Calculated properties

compound, space group, method, DD-r²SCANH Eg(min. direct) − Eg(fundamental) [eV]
Al1 As1 O4, P3_221, DD-r²SCANH with spin-orbit coupling, 0.08